DFT results

CsSrBi intermetallic [No. 129]
functional: r2SCAN
atomic volume: 50.6 Å3/atom